Simulation summary

V₄Cr₃Co (Pmmm)
functional: r2SCAN
C11: 296 GPa
C12: 60.8 GPa
C13: 46.1 GPa
C22: 247 GPa
C23: 108 GPa
C33: 246 GPa